Calculated properties

Compound; Symmetry; Functional; Remark; Magnetic moment per formula unit [μB]
zircon-type yttrium vanadate; -; r2SCAN; -; 0.00
Ga8GeSi7O28; P1; r2SCAN; -; 0.00
WCrI2Cl4; #2; r2SCAN; -; 0.00
K2ThO3 (potassium thorium oxide); #15; r2SCAN; -; 0.00
Li2In5 intermetallic; #12; r2SCAN; -; 0.00
Li3CrMo2O6 (lithium chromium molybdenum oxide); #12; vdW-DF-cx; not the ground state; 1.71
TcPt2 intermetallic; #71; r2SCAN; the magnetic order is undecided; 0.00
PuSb; P4/mmm; r2SCAN; the magnetic order is undecided; 0.00
Mn3MoO6 (manganese molybdenum oxide); #146; r2SCAN; -; 0.00
gamma-magnesium orthogermanate; -; r2SCAN+rVV10; -; 0.00
AgAuSe; Cmcm; HSE06; -; 0.00
CoNi3Cu4 intermetallic; #99; PBEsol; another spin order may be lower; 3.11
La2Ir2Si (lanthanum iridium silicide); #15; r2SCAN; -; 0.00
XA-type CoFe2Si; -; LDA; -; 4.80
In8Te (indium telluride); #139; r2SCAN; -; 0.00
gamma-MoC; P-6m2; LDA; -; 0.00
Gd3CSe2F; #194; PBE; -; 7.0
ZnRhF6; R-3; vdW-DF-C09; -; 1.00
LiBe4AlN4 (lithium beryllium aluminum nitride); #12; r2SCAN; -; 0.00
Ti2ZnB2 (titanium zinc boride); #65; r2SCAN; -; 0.00
RhAl15Ge16O48; #149; r2SCAN; -; 0.00
Zn2Fe3MoO8 (zinc iron molybdenum oxide); #166; r2SCAN+U; -; 12.00
Ti7PtAg4 intermetallic; #12; PBEsol; "doubtful; another spin order may be lower"; 3.39
Fe4PdAl5; P4/mmm; WC; other calculations of this phase find no net moment; 2.00